Calculated properties

rhombohedral TlCa2BiO6 (R3) / r2SCAN meta-GGA / volume of the conventional unit cell (hexagonal axes): 427.8 Å³ / number of atoms in the cell: 30
hexagonal SbTaP2Cl2 (P-6m2) / PBE+D3(BJ) / volume of the conventional unit cell (6 atoms): 137.7 Å³
rhombohedral Cs2RbNp3O12 (R-3m) / r2SCAN meta-GGA / volume of the conventional unit cell (hexagonal axes): 1034 Å³ / number of formula units Z: 3
hexagonal Ag3Cd (P63/mmc) / SevenNet-0 (machine-learned potential) / volume of the conventional unit cell: 150.0 Å³ / number of formula units Z: 2 / volume per atom: 18.75 Å³
monoclinic Lu2GaAlO6 (Cm) / DFT (PBEsol) / volume of the conventional unit cell: 237.5 Å³ / number of formula units Z: 2 / volume per atom: 11.88 Å³
hexagonal V2Rh2GaAl (P-6m2) / HSE06 hybrid DFT / volume of the conventional unit cell (6 atoms): 81.21 Å³ / volume per atom: 13.54 Å³
La3Rh3Si2 (Pnma) / r2SCAN meta-GGA / volume of the conventional unit cell (32 atoms): 696.3 Å³
rhombohedral SrHfO3 (R-3) / PET-OMat-S (machine-learned potential) / volume of the conventional unit cell (hexagonal axes, Z = 6): 452.2 Å³